First-principles data

Calculations on zirconium(IV) molybdate (P-3m1) with r2SCAN meta-GGA yield a density of 3.71 g/cm³, an energy above competing phases of 6 meV/atom and a cohesive energy of 6.14 eV/atom. Measurements on ZrMo2O8 (monoclinic, C2/c) find a density of 4.771 g/cm³ (powder, X-ray density, X-ray diffraction).

With r2SCAN+rVV10, we obtain for Po₃O₄Te₂ (R-3m) a density of 8.62 g/cm³, an energy above competing phases of 125 meV/atom and a cohesive energy of 3.29 eV/atom.

With r2SCAN meta-GGA, we obtain for NaCuTeF (P4/nmm) a density of 4.72 g/cm³, an energy above competing phases of 166 meV/atom, a cohesive energy of 3.38 eV/atom and a states at Fermi level of 0.45 per eV per atom.

Calculations on BaPdSb (P-6m2) with r2SCAN+rVV10 yield a density of 6.82 g/cm³, an energy above competing phases of -27 meV/atom, a cohesive energy of 4.18 eV/atom and a states at Fermi level of 0.55 per eV per atom.